Simulation summary

ZrTi2N3 in C2/c by r²SCAN → cell volume V (Z = 4) 250.8 Å³
trigonal ZrSeS in P3m1, no. 156 by r²SCAN → cell volume V (3 atoms) 76.32 Å³
monoclinic MgFe3B8O16 in C2, no. 5 by r²SCAN+U → cell volume V (56 atoms) 451.9 Å³
orthorhombic ordered Mg0.5Hg0.5S in Pmc21, no. 26 by r²SCAN → cell volume V 194.2 Å³, number of atoms in the cell 8
rhombohedral LuIr2Si in R-3m, no. 166 by GGA-PBE → cell volume V (hexagonal axes) 596.9 Å³, number of formula units Z 9
monoclinic Rb3Sc2TiSe6 in C2/m, no. 12 by r²SCAN+rVV10 → cell volume V (Z = 2) 637.9 Å³
monoclinic YScAl4N6 in Pm, no. 6 by r²SCAN → cell volume V (12 atoms) 127.1 Å³, volume per atom 10.60 Å³
CoNi5 in P-62m by GGA-PBEsol → cell volume V 62.48 Å³, number of atoms in the cell 6